First-principles data

crystal	space group	case	theory	remark	zero-phonon line for hole capture in charge state 0 [eV]	Franck–Condon shift for hole capture at charge 0 [eV]	avg. phonon energy (h⁺ capture at q = 0) [meV]	lower-bound Huang-Rhys factor for capture of a hole by the defect with charge 0	classical barrier for nonradiative hole capture in charge state 0 [eV]	luminescence band maximum for radiative capture of a hole by the defect with charge 0 [eV]
zircon-type lutetium orthovanadate	I4_1/amd	Cl-for-O substitution	r2SCAN with HSE06 band edges	further charges may be stable	3.29	0.93	75	12.3	1.51	2.36